Calculated properties

tetragonal Li2TeS4 (I-42m) by r²SCAN => computed band gap 2.00 eV
rhombohedral LaAgO2 (lanthanum silver oxide) (R-3m) by DD-RSH-CAM with spin-orbit coupling => computed band gap 5.13 eV